First-principles data

r²SCAN run on La2TeO6 (#150) finished: net moment = 0.00 μB/formula unit
r²SCAN run on Fe4Ge3As (#6) finished: magnetic moment per formula unit = 0.00 μB
r²SCAN run on Ca4NiHf3O12 (P-1) finished: net moment per formula unit = 0.00 μB
r2SCAN+D4 run on HgBrCl (#36) finished: magnetic moment = 0.00 μB per formula unit
r2SCAN+U run on Ni5SiO7 (#12) finished: net magnetic moment = 0.00 μB/formula unit
r²SCAN run on Li4BeSiO2N2 (#59) finished: magnetic moment = 0.00 μB per formula unit
r²SCAN run on Ni2Ta8O15 (#15) finished: magnetic moment = 0.00 μB/formula unit
r²SCAN run on CaCrB4 (Cmmm) finished: net moment per formula unit = 0.00 μB
r²SCAN run on SrAl2SiO3N2 (#19) finished: net moment = 0.00 μB/formula unit
HSE06 run on B25C6N25 (#1) finished: magnetic moment = 0.00 μB/formula unit
r²SCAN run on Sc3FeS6 (#148) (remark: another spin order may be lower) finished: total spin moment = 5.0 μB per formula unit
r²SCAN run on Mg2NiGeO5 (#8) finished: net moment = 0.00 μB/formula unit